Simulation summary

| formula | symmetry | case | functional | remark | result |
|---|---|---|---|---|---|
| erbium pyrogermanate (Er$_2$Ge$_2$O$_7$) | - | point defect Va$_{Er}$, in the growth that favours it most | r²SCAN with HSE06 band edges | - | defect formation energy of the +1 charge state for E$_F$ at the valence band edge 5.19 eV; defect formation energy of the -1 charge state for E$_F$ at the valence band edge 8.16 eV; defect formation energy of the -2 charge state for E$_F$ at the valence band edge 10.08 eV; defect formation energy of the -3 charge state for E$_F$ at the valence band edge 12.97 eV |
| amorphous Al$_2$O$_3$ with a Sb$_3$Al overlayer | - | - | r2SCAN | a learned potential made the glass; this method failed a lab check: effective work function on HfO₂ | WF_eff 4.30 eV |
| Ca$_2$MgAs$_2$ | No. 36 | - | r²SCAN+rVV10 | - | calculated band gap of the nonpolar reference structure 0.22 eV |
| SnP$_2$Se$_6$ | No. 146 | - | r²SCAN+rVV10 | - | principal EFG component V$_{zz}$ at the Sn site -1.02 ×10²¹ V/m²; Sn quadrupolar asymmetry parameter η$_Q$ 0.00 |